r2SCAN predicts that Hf3ZrC2S2 [P3m1, No. 156] has an energy above hull of 0.0 meV/atom, a cohesive energy of 7.25 eV/atom, a states at Fermi level of 0.15 per eV per atom, an unenhanced Sommerfeld coefficient of 2.88 mJ/(mol K²), a density of 9.88 g/cm³ and a formation energy with spin-orbit coupling of -1.504 eV/atom.

r2SCAN predicts that DyFeGe2 [P21/m, No. 11] has an energy above hull of 83 meV/atom, a states at Fermi level of 0.47 per eV per atom, an unenhanced Sommerfeld coefficient of 4.44 mJ/(mol K²), a density of 8.33 g/cm³ and a net moment without 4f moments of 0.00 μB per formula unit.

r2SCAN gives Au5In2Ga2 [C2/m, No. 12] an energy above hull of 75 meV/atom, a cohesive energy of 3.22 eV/atom, a states at Fermi level of 0.36 per eV per atom, an unenhanced Sommerfeld coefficient of 7.56 mJ/(mol K²), a density of 11.68 g/cm³ and a formation energy with spin-orbit coupling of -0.160 eV/atom.

r2SCAN gives Hf2Ag3Au [P4mm, No. 99] an energy above hull of 84 meV/atom, a cohesive energy of 4.28 eV/atom, a states at Fermi level of 0.31 per eV per atom, an unenhanced Sommerfeld coefficient of 4.38 mJ/(mol K²), a density of 13.21 g/cm³ and a formation energy with spin-orbit coupling of -0.164 eV/atom.

r2SCAN predicts that BaZn2GaSi [I4mm, No. 107] has an energy above hull of 23 meV/atom, a cohesive energy of 2.87 eV/atom, a states at Fermi level of 0.31 per eV per atom, an unenhanced Sommerfeld coefficient of 3.70 mJ/(mol K²) and a density of 5.76 g/cm³.

r2SCAN gives Y2Ni3CuGa4 [P-4m2] an energy above hull of 27 meV/atom, a cohesive energy of 4.31 eV/atom, a states at Fermi level of 0.63 per eV per atom, an unenhanced Sommerfeld coefficient of 14.8 mJ/(mol K²) and a density of 7.14 g/cm³.

r2SCAN gives Zr3Pd2PtAl3 [P-62m, No. 189] an energy above hull of 15 meV/atom, a cohesive energy of 5.54 eV/atom, a states at Fermi level of 0.30 per eV per atom, an unenhanced Sommerfeld coefficient of 6.39 mJ/(mol K²), a density of 7.93 g/cm³ and a formation energy with spin-orbit coupling of -0.899 eV/atom.

r2SCAN gives Mo2Co3Ir3 [Pm, No. 6] an energy above hull of 70 meV/atom, a cohesive energy of 6.00 eV/atom, a states at Fermi level of 0.54 per eV per atom, an unenhanced Sommerfeld coefficient of 10.16 mJ/(mol K²), a density of 14.89 g/cm³ and a formation energy with spin-orbit coupling of -0.153 eV/atom.